MgZnO2 (space group P3m1) was studied in rSCAN, where its unit-cell volume equals 94.24 Å³ and its number of formula units Z equals 2.
monoclinic Cd2Sn2P3Sb (space group No. 5) was studied in PBEsol, where its cell volume V equals 431.3 Å³ and its number of atoms in the cell equals 16.